First-principles data

CdGa4As4S in R3m, electrons by r²SCAN+SOC -> S at carrier concentration 1e+18 cm⁻³ and T = 600 K -240 μV K⁻¹, S at carrier concentration 1e+19 cm⁻³ and T = 600 K -96 μV K⁻¹
tellurium(IV) oxide in Ima2, No. 46, holes by HSE06+SOC -> S at carrier concentration 1e+18 cm⁻³ and T = 600 K 742 μV K⁻¹, S at carrier concentration 1e+19 cm⁻³ and T = 600 K 544 μV K⁻¹, S at carrier concentration 1e+20 cm⁻³ and T = 600 K 346 μV K⁻¹, S at carrier concentration 1e+21 cm⁻³ and T = 600 K 158 μV K⁻¹
CaSc2O4 in Cmcm, holes by HSE06+SOC -> S at carrier concentration 1e+18 cm⁻³ and T = 600 K 721 μV K⁻¹, S at carrier concentration 1e+19 cm⁻³ and T = 600 K 523 μV K⁻¹, S at carrier concentration 1e+20 cm⁻³ and T = 600 K 326 μV K⁻¹, S at carrier concentration 1e+21 cm⁻³ and T = 600 K 144 μV K⁻¹
BaCu2GeS4 in P3121, No. 152, electrons by r²SCAN+SOC -> S at carrier concentration 1e+18 cm⁻³ and T = 600 K -550 μV K⁻¹, S at carrier concentration 1e+19 cm⁻³ and T = 600 K -357 μV K⁻¹, S at carrier concentration 1e+20 cm⁻³ and T = 600 K -191 μV K⁻¹, S at carrier concentration 1e+21 cm⁻³ and T = 600 K -61 μV K⁻¹
CdBeTe2 in Cm, No. 8, electrons by HSE06+SOC -> S at carrier concentration 1e+18 cm⁻³ and T = 600 K -595 μV K⁻¹, S at carrier concentration 1e+19 cm⁻³ and T = 600 K -403 μV K⁻¹, S at carrier concentration 1e+20 cm⁻³ and T = 600 K -234 μV K⁻¹, S at carrier concentration 1e+21 cm⁻³ and T = 600 K -97 μV K⁻¹
Ca3MoO6 in C2/m, holes by r²SCAN+SOC (remark: The holes are so heavy that they may hop rather than move in bands, which the calculation assumes) -> S at carrier concentration 1e+18 cm⁻³ and T = 600 K 865 μV K⁻¹, S at carrier concentration 1e+19 cm⁻³ and T = 600 K 667 μV K⁻¹, S at carrier concentration 1e+20 cm⁻³ and T = 600 K 469 μV K⁻¹, S at carrier concentration 1e+21 cm⁻³ and T = 600 K 270 μV K⁻¹
ordered Hg0.5Zn0.5Te in Pmn21, No. 31, electrons by r²SCAN+SOC (remark: The undoped crystal's own electrons and holes change the coefficient by 10 μV/K or more up to 10¹⁸ per cm³ at 900 K, and the second set's often at heavier doping and lower temperature too. Those values hang on the gap, and on giving electrons and holes the same relaxation time. r2SCAN usually makes a gap too narrow. HSE06 gives these bands a gap of 0.72 eV) -> S at carrier concentration 1e+18 cm⁻³ and T = 600 K -215 μV K⁻¹, S at carrier concentration 1e+19 cm⁻³ and T = 600 K -88 μV K⁻¹
AgAlSe2 in P-4m2, holes by HSE06+SOC -> S at carrier concentration 1e+18 cm⁻³ and T = 600 K 707 μV K⁻¹, S at carrier concentration 1e+19 cm⁻³ and T = 600 K 510 μV K⁻¹, S at carrier concentration 1e+20 cm⁻³ and T = 600 K 323 μV K⁻¹, S at carrier concentration 1e+21 cm⁻³ and T = 600 K 161 μV K⁻¹
NaBa2ReO6 in Fm-3m, electrons by r²SCAN+SOC -> S at carrier concentration 1e+18 cm⁻³ and T = 600 K -697 μV K⁻¹, S at carrier concentration 1e+19 cm⁻³ and T = 600 K -499 μV K⁻¹, S at carrier concentration 1e+20 cm⁻³ and T = 600 K -303 μV K⁻¹, S at carrier concentration 1e+21 cm⁻³ and T = 600 K -123 μV K⁻¹
Ag2MgGeSe4 in I-4, No. 82, holes by HSE06+SOC -> S at carrier concentration 1e+18 cm⁻³ and T = 600 K 649 μV K⁻¹, S at carrier concentration 1e+19 cm⁻³ and T = 600 K 452 μV K⁻¹, S at carrier concentration 1e+20 cm⁻³ and T = 600 K 268 μV K⁻¹, S at carrier concentration 1e+21 cm⁻³ and T = 600 K 126 μV K⁻¹
hexagonal gallium monosulfide, electrons by r²SCAN+SOC -> S at carrier concentration 1e+18 cm⁻³ and T = 600 K -682 μV K⁻¹, S at carrier concentration 1e+19 cm⁻³ and T = 600 K -483 μV K⁻¹, S at carrier concentration 1e+20 cm⁻³ and T = 600 K -286 μV K⁻¹, S at carrier concentration 1e+21 cm⁻³ and T = 600 K -102 μV K⁻¹
Cu2In2SeS3 in C2, electrons by HSE06+SOC -> S at carrier concentration 1e+18 cm⁻³ and T = 600 K -330 μV K⁻¹, S at carrier concentration 1e+19 cm⁻³ and T = 600 K -152 μV K⁻¹, S at carrier concentration 1e+20 cm⁻³ and T = 600 K -49 μV K⁻¹
SrCa2Te3 in Immm, holes by HSE06+SOC -> S at carrier concentration 1e+18 cm⁻³ and T = 600 K 543 μV K⁻¹, S at carrier concentration 1e+19 cm⁻³ and T = 600 K 346 μV K⁻¹, S at carrier concentration 1e+20 cm⁻³ and T = 600 K 161 μV K⁻¹, S at carrier concentration 1e+21 cm⁻³ and T = 600 K 49 μV K⁻¹
Y2ZrO5 in Pnma, electrons by r²SCAN+SOC -> S at carrier concentration 1e+18 cm⁻³ and T = 600 K -555 μV K⁻¹, S at carrier concentration 1e+19 cm⁻³ and T = 600 K -358 μV K⁻¹, S at carrier concentration 1e+20 cm⁻³ and T = 600 K -174 μV K⁻¹, S at carrier concentration 1e+21 cm⁻³ and T = 600 K -50 μV K⁻¹
Ca3GaAs3 in Pnma, No. 62, holes by r²SCAN+SOC (remark: The undoped crystal's own electrons and holes change the coefficient by 10 μV/K or more up to 10¹⁹ per cm³ at 900 K, and the second set's often at heavier doping and lower temperature too. Those values hang on the gap, and on giving electrons and holes the same relaxation time. r2SCAN usually makes a gap too narrow. HSE06 gives these bands a gap of 0.95 eV) -> S at carrier concentration 1e+18 cm⁻³ and T = 600 K 500 μV K⁻¹, S at carrier concentration 1e+19 cm⁻³ and T = 600 K 314 μV K⁻¹, S at carrier concentration 1e+20 cm⁻³ and T = 600 K 155 μV K⁻¹, S at carrier concentration 1e+21 cm⁻³ and T = 600 K 46 μV K⁻¹
CaVSbO6 in P-31c, holes by HSE06+SOC -> S at carrier concentration 1e+18 cm⁻³ and T = 600 K 845 μV K⁻¹, S at carrier concentration 1e+19 cm⁻³ and T = 600 K 647 μV K⁻¹, S at carrier concentration 1e+20 cm⁻³ and T = 600 K 448 μV K⁻¹, S at carrier concentration 1e+21 cm⁻³ and T = 600 K 250 μV K⁻¹
BaY2Si2O7F2 in P-1, No. 2, holes by HSE06+SOC (remark: The holes are so heavy that they may hop rather than move in bands, which the calculation assumes) -> S at carrier concentration 1e+18 cm⁻³ and T = 600 K 735 μV K⁻¹, S at carrier concentration 1e+19 cm⁻³ and T = 600 K 536 μV K⁻¹, S at carrier concentration 1e+20 cm⁻³ and T = 600 K 337 μV K⁻¹, S at carrier concentration 1e+21 cm⁻³ and T = 600 K 131 μV K⁻¹
Cu4SiP8 in I41/a, No. 88, electrons by HSE06+SOC -> S at carrier concentration 1e+18 cm⁻³ and T = 600 K -667 μV K⁻¹, S at carrier concentration 1e+19 cm⁻³ and T = 600 K -469 μV K⁻¹, S at carrier concentration 1e+20 cm⁻³ and T = 600 K -278 μV K⁻¹, S at carrier concentration 1e+21 cm⁻³ and T = 600 K -108 μV K⁻¹
Hg3Te2Br2 in I213, holes by HSE06+SOC -> S at carrier concentration 1e+18 cm⁻³ and T = 600 K 793 μV K⁻¹, S at carrier concentration 1e+19 cm⁻³ and T = 600 K 594 μV K⁻¹, S at carrier concentration 1e+20 cm⁻³ and T = 600 K 396 μV K⁻¹, S at carrier concentration 1e+21 cm⁻³ and T = 600 K 200 μV K⁻¹
LiMoS2 in P-1, No. 2, holes by r²SCAN+SOC (remark: The undoped crystal's own electrons and holes change the coefficient by 10 μV/K or more up to 10¹⁹ per cm³ at 900 K, and the second set's often at heavier doping and lower temperature too. Those values hang on the gap, and on giving electrons and holes the same relaxation time. r2SCAN usually makes a gap too narrow. HSE06 gives these bands a gap of 1.59 eV) -> S at carrier concentration 1e+18 cm⁻³ and T = 600 K 790 μV K⁻¹, S at carrier concentration 1e+19 cm⁻³ and T = 600 K 592 μV K⁻¹, S at carrier concentration 1e+20 cm⁻³ and T = 600 K 394 μV K⁻¹, S at carrier concentration 1e+21 cm⁻³ and T = 600 K 193 μV K⁻¹
SrLaGa3O7 in Cmm2, No. 35, electrons by HSE06+SOC -> S at carrier concentration 1e+18 cm⁻³ and T = 600 K -465 μV K⁻¹, S at carrier concentration 1e+19 cm⁻³ and T = 600 K -270 μV K⁻¹, S at carrier concentration 1e+20 cm⁻³ and T = 600 K -105 μV K⁻¹
Al2BiAs in I-42d, No. 122, holes by HSE06+SOC -> S at carrier concentration 1e+18 cm⁻³ and T = 600 K 542 μV K⁻¹, S at carrier concentration 1e+19 cm⁻³ and T = 600 K 348 μV K⁻¹, S at carrier concentration 1e+20 cm⁻³ and T = 600 K 177 μV K⁻¹, S at carrier concentration 1e+21 cm⁻³ and T = 600 K 62 μV K⁻¹
Ba2TiSe3S in Immm, No. 71, holes by HSE06+SOC -> S at carrier concentration 1e+18 cm⁻³ and T = 600 K -67 μV K⁻¹, S at carrier concentration 1e+19 cm⁻³ and T = 600 K 362 μV K⁻¹, S at carrier concentration 1e+20 cm⁻³ and T = 600 K 252 μV K⁻¹, S at carrier concentration 1e+21 cm⁻³ and T = 600 K 105 μV K⁻¹
Cu2HgSiSe4 in Pmn21, holes by r²SCAN+SOC (remark: The undoped crystal's own electrons and holes change the coefficient by 10 μV/K or more up to 10¹⁹ per cm³ at 600 K and up to 10²⁰ at 900 K, and the second set's often at heavier doping and lower temperature too. Those values, of which some even have their sign reversed, hang on the gap, and on giving electrons and holes the same relaxation time. r2SCAN usually makes a gap too narrow. HSE06 gives these bands a gap of 1.01 eV) -> S at carrier concentration 1e+18 cm⁻³ and T = 600 K -119 μV K⁻¹, S at carrier concentration 1e+19 cm⁻³ and T = 600 K 375 μV K⁻¹, S at carrier concentration 1e+20 cm⁻³ and T = 600 K 263 μV K⁻¹, S at carrier concentration 1e+21 cm⁻³ and T = 600 K 120 μV K⁻¹
InTeS in P21/c, No. 14, holes by HSE06+SOC -> S at carrier concentration 1e+18 cm⁻³ and T = 600 K 217 μV K⁻¹, S at carrier concentration 1e+19 cm⁻³ and T = 600 K 465 μV K⁻¹, S at carrier concentration 1e+20 cm⁻³ and T = 600 K 284 μV K⁻¹, S at carrier concentration 1e+21 cm⁻³ and T = 600 K 90 μV K⁻¹
InSbSe in Pm, No. 6, holes by HSE06+SOC -> S at carrier concentration 1e+18 cm⁻³ and T = 600 K 563 μV K⁻¹, S at carrier concentration 1e+19 cm⁻³ and T = 600 K 366 μV K⁻¹, S at carrier concentration 1e+20 cm⁻³ and T = 600 K 178 μV K⁻¹, S at carrier concentration 1e+21 cm⁻³ and T = 600 K 46 μV K⁻¹
Sr2Zr3O8 in C2/m, No. 12, electrons by HSE06+SOC -> S at carrier concentration 1e+18 cm⁻³ and T = 600 K -638 μV K⁻¹, S at carrier concentration 1e+19 cm⁻³ and T = 600 K -441 μV K⁻¹, S at carrier concentration 1e+20 cm⁻³ and T = 600 K -249 μV K⁻¹, S at carrier concentration 1e+21 cm⁻³ and T = 600 K -101 μV K⁻¹
KDyS2 in R-3m, No. 166, holes by hybrid DFT (HSE06) -> S at carrier concentration 1e+18 cm⁻³ and T = 600 K 651 μV K⁻¹, S at carrier concentration 1e+19 cm⁻³ and T = 600 K 453 μV K⁻¹, S at carrier concentration 1e+20 cm⁻³ and T = 600 K 259 μV K⁻¹, S at carrier concentration 1e+21 cm⁻³ and T = 600 K 97 μV K⁻¹
Zr2SeS3 in C2/m, electrons by HSE06+SOC -> S at carrier concentration 1e+18 cm⁻³ and T = 600 K -627 μV K⁻¹, S at carrier concentration 1e+19 cm⁻³ and T = 600 K -429 μV K⁻¹, S at carrier concentration 1e+20 cm⁻³ and T = 600 K -238 μV K⁻¹, S at carrier concentration 1e+21 cm⁻³ and T = 600 K -81 μV K⁻¹
Mg3Si9B36C in R3m, electrons by r²SCAN+SOC -> S at carrier concentration 1e+18 cm⁻³ and T = 600 K -578 μV K⁻¹, S at carrier concentration 1e+19 cm⁻³ and T = 600 K -380 μV K⁻¹, S at carrier concentration 1e+20 cm⁻³ and T = 600 K -194 μV K⁻¹, S at carrier concentration 1e+21 cm⁻³ and T = 600 K -63 μV K⁻¹
ordered PbZr0.8Ti0.2O3 in Cm, No. 8, holes by r²SCAN+SOC -> S at carrier concentration 1e+18 cm⁻³ and T = 600 K 651 μV K⁻¹, S at carrier concentration 1e+19 cm⁻³ and T = 600 K 454 μV K⁻¹, S at carrier concentration 1e+20 cm⁻³ and T = 600 K 263 μV K⁻¹, S at carrier concentration 1e+21 cm⁻³ and T = 600 K 109 μV K⁻¹
Ca2NF in Fd-3m, holes by HSE06+SOC (remark: The holes are so heavy that they may hop rather than move in bands, which the calculation assumes) -> S at carrier concentration 1e+18 cm⁻³ and T = 600 K 900 μV K⁻¹, S at carrier concentration 1e+19 cm⁻³ and T = 600 K 701 μV K⁻¹, S at carrier concentration 1e+20 cm⁻³ and T = 600 K 503 μV K⁻¹, S at carrier concentration 1e+21 cm⁻³ and T = 600 K 304 μV K⁻¹